Computed values

With GGA-PBEsol, we obtain for HfRu3 (Pm-3m) a density of states within about 0.2 eV of the Fermi level of 1.125 states/eV per atom and a mean Fermi velocity of 4.505 10⁵ m/s.

Calculations on NaCl-type InTe (at 4 gigapascals) with GGA-PBE yield a density of states within about 0.2 eV of the Fermi level of 0.419 states/eV per atom and a mean Fermi velocity of 10.85 10⁵ m/s.

With GGA-PBE, we obtain for ZrHfCN (P4/mmm) a density of states within about 0.2 eV of the Fermi level of 0.229 states/eV per atom and a mean Fermi velocity of 8.683 10⁵ m/s.

With WC, we obtain for MoFe2Al (Fm-3m) (remark: not the ground state) a density of states within about 0.2 eV of the Fermi level of 0.945 states/eV per atom, a mean Fermi velocity of 1.833 10⁵ m/s, a spin polarisation near the Fermi level of 80.65 % and a largest spin moment on one atom of 0.427 μB.

With PW91, we obtain for CsCl-type RuAl a density of states within about 0.2 eV of the Fermi level of 0.814 states/eV per atom, a mean Fermi velocity of 5.441 10⁵ m/s, a Drude plasma energy (mean over directions) of 7.658 eV and a resistivity times mean free path, ρλ (mean over directions) of 5.687 10⁻¹⁶ Ω m².

With GGA-PBE, we obtain for the (11-20) surface plane of Co2PBr (P-6m2) (thickness t = 8.1 Å) a density of states within about 0.2 eV of the Fermi level of 0.805 states/eV per atom.

Calculations on hcp Ti (-0.8% biaxial strain parallel to (0001)) with WC yield a density of states within about 0.2 eV of the Fermi level of 1.055 states/eV per atom, a mean Fermi velocity of 2.781 10⁵ m/s, an energy relative to the unstrained cell of 1.242 meV/atom and a mean in-plane stress, positive in tension of -1.597 GPa.

With revPBE, we obtain for Pt3Cd3SnSb (Pmm2) a density of states within about 0.2 eV of the Fermi level of 0.313 states/eV per atom.

Calculations on Pt (Fm-3m) (at 3 gigapascals) with PW91 yield a density of states within about 0.2 eV of the Fermi level of 1.783 states/eV per atom, a mean Fermi velocity of 4.326 10⁵ m/s, a Drude plasma energy (mean over directions) of 8.902 eV and a resistivity times mean free path, ρλ (mean over directions) of 3.478 10⁻¹⁶ Ω m². When Pt (Fm-3m) at ambient pressure is measured, the plasma energy is 6.6 eV (300 K, infrared Drude fit).

Calculations on Li2AuSn (F-43m) with DFT-LDA yield a density of states within about 0.2 eV of the Fermi level of 0.242 states/eV per atom and a mean Fermi velocity of 10.80 10⁵ m/s.

With LDA (VWN), we obtain for Y3AsSe3 (R3m) a density of states within about 0.2 eV of the Fermi level of 0.840 states/eV per atom.

With r²SCAN, we obtain for YAu (Pm-3m) (with the lattice vectors of LuAu) a density of states within about 0.2 eV of the Fermi level of 0.517 states/eV per atom, a mean Fermi velocity of 6.859 10⁵ m/s, a Drude plasma energy (mean over directions) of 5.738 eV and a resistivity times mean free path, ρλ (mean over directions) of 11.61 10⁻¹⁶ Ω m².

With vdW-DF-cx, we obtain for ordered Ta0.5Nb0.5C (P4/mmm) a density of states within about 0.2 eV of the Fermi level of 0.340 states/eV per atom and a mean Fermi velocity of 8.591 10⁵ m/s.

With optB88-vdW, we obtain for MoGeC2 (R3m) (with the lattice vectors of MoSiC2) a density of states within about 0.2 eV of the Fermi level of 0.348 states/eV per atom and a mean Fermi velocity of 3.462 10⁵ m/s.

With GGA-PBEsol, we obtain for L10 TiGa (P4/mmm) a density of states within about 0.2 eV of the Fermi level of 0.699 states/eV per atom, a mean Fermi velocity of 4.251 10⁵ m/s, a Drude plasma energy (mean over directions) of 4.974 eV, a Drude plasma energy (in the basal plane) of 5.260 eV, a Drude plasma energy (along c) of 4.346 eV and a resistivity times mean free path, ρλ (mean over directions) of 9.398 10⁻¹⁶ Ω m².

With r²SCAN, we obtain for RuIr (P4/mmm) a density of states within about 0.2 eV of the Fermi level of 0.868 states/eV per atom, a mean Fermi velocity of 7.129 10⁵ m/s, a Drude plasma energy (mean over directions) of 10.10 eV, a Drude plasma energy (in the basal plane) of 10.14 eV, a Drude plasma energy (along c) of 10.01 eV and a resistivity times mean free path, ρλ (mean over directions) of 3.953 10⁻¹⁶ Ω m².

With PBE+rVV10L, we obtain for AlB2-type TaB2 (P6/mmm) a density of states within about 0.2 eV of the Fermi level of 0.336 states/eV per atom, a mean Fermi velocity of 8.643 10⁵ m/s, a Drude plasma energy (mean over directions) of 9.055 eV, a Drude plasma energy (in the basal plane) of 8.940 eV, a Drude plasma energy (along c) of 9.280 eV and a resistivity times mean free path, ρλ (mean over directions) of 5.807 10⁻¹⁶ Ω m².

With r²SCAN, we obtain for TaTiCo6 (P-6m2) a density of states within about 0.2 eV of the Fermi level of 0.853 states/eV per atom, a shear modulus (Hill average) of 126.7 GPa, a Young's modulus (Hill average) of 325.9 GPa, an elastic constant C11 of 425.5 GPa, an elastic constant C12 of 182.8 GPa and an elastic constant C13 of 146.1 GPa.

Calculations on Heusler HfPd2Al (Fm-3m) with DFT-LDA yield a density of states within about 0.2 eV of the Fermi level of 0.577 states/eV per atom and a mean Fermi velocity of 4.695 10⁵ m/s.

Calculations on TiP-type ZrAs (P6_3/mmc) (+2% (0001) biaxial strain, out-of-plane dimension fixed) with WC yield a density of states within about 0.2 eV of the Fermi level of 0.337 states/eV per atom, an energy relative to the unstrained cell of 12.96 meV/atom and a mean in-plane stress, positive in tension of 5.030 GPa.

Calculations on B2 RhY (Pm-3m) with DFT-LDA yield a density of states within about 0.2 eV of the Fermi level of 0.525 states/eV per atom and a mean Fermi velocity of 4.840 10⁵ m/s.

With DFT-LDA, we obtain for alpha-Zr a density of states within about 0.2 eV of the Fermi level of 1.041 states/eV per atom, a Drude plasma energy (mean over directions) of 4.190 eV, a Drude plasma energy (in the basal plane) of 4.010 eV, a Drude plasma energy (along c) of 4.529 eV, a resistivity times mean free path, ρλ (mean over directions) of 12.10 10⁻¹⁶ Ω m² and a resistivity times mean free path, ρλ (in the basal plane) of 14.29 10⁻¹⁶ Ω m².

Calculations on MgTl2As2 (R-3m) with PBE+D3(BJ) yield a density of states within about 0.2 eV of the Fermi level of 0.306 states/eV per atom, a shear modulus (Hill average) of 10.61 GPa, a Young's modulus (Hill average) of 29.28 GPa, an elastic constant C11 of 60.39 GPa, an elastic constant C12 of 27.85 GPa and an elastic constant C13 of 28.71 GPa.

With r²SCAN, we obtain for the (100) surface of TiMo6 (C2/m) (8.9 Å film) a density of states within about 0.2 eV of the Fermi level of 0.699 states/eV per atom.

Calculations on Cu3CoSb2 (P4mm) with PW91 (remark: doubtful) yield a density of states within about 0.2 eV of the Fermi level of 0.621 states/eV per atom.

Calculations on AlB2-type TiB2 (P6/mmm) (-4.5% biaxial strain in the (0001) plane, other dimensions held) with RPBE yield a density of states within about 0.2 eV of the Fermi level of 0.117 states/eV per atom, a Drude plasma energy (mean over directions) of 3.979 eV, a Drude plasma energy (in the basal plane) of 4.014 eV, a Drude plasma energy (along c) of 3.910 eV, a resistivity times mean free path, ρλ (mean over directions) of 21.49 10⁻¹⁶ Ω m² and a resistivity times mean free path, ρλ (in the basal plane) of 20.73 10⁻¹⁶ Ω m².

Calculations on ordered Ta0.75Nb0.25N (Pmm2) with SCAN yield a density of states within about 0.2 eV of the Fermi level of 0.035 states/eV per atom.

Calculations on TaZrC2 (I41/amd) with WC yield a density of states within about 0.2 eV of the Fermi level of 0.275 states/eV per atom.

Calculations on full-Heusler HfNi2Sn with GGA-PBEsol yield a density of states within about 0.2 eV of the Fermi level of 0.523 states/eV per atom, a mean Fermi velocity of 4.035 10⁵ m/s, a shear modulus (Hill average) of 55.27 GPa, a Young's modulus (Hill average) of 149.8 GPa, an elastic constant C11 of 212.3 GPa and an elastic constant C12 of 152.4 GPa.

Calculations on RuIrAgCu (P3m1) with revPBE yield a density of states within about 0.2 eV of the Fermi level of 0.824 states/eV per atom and a mean Fermi velocity of 4.438 10⁵ m/s.

Calculations on TiRuNiAl (P4mm) with GGA-PBE yield a density of states within about 0.2 eV of the Fermi level of 0.357 states/eV per atom and a mean Fermi velocity of 3.986 10⁵ m/s.

With r²SCAN, we obtain for PtAg2 (P-3m1) a density of states within about 0.2 eV of the Fermi level of 0.339 states/eV per atom, a mean Fermi velocity of 9.368 10⁵ m/s, a Drude plasma energy (mean over directions) of 7.140 eV, a Drude plasma energy (in the basal plane) of 7.728 eV, a Drude plasma energy (along c) of 5.788 eV and a resistivity times mean free path, ρλ (mean over directions) of 9.477 10⁻¹⁶ Ω m².